Simulation summary

| Formula | Space group | Method | Total spin moment [μB/formula unit] |
|---|---|---|---|
| filled β-Mn-type Mo₃Ni₂N | - | r2SCAN | 0.00 |
| CsNbWN₄ | R-3m | r²SCAN+rVV10 | 0.00 |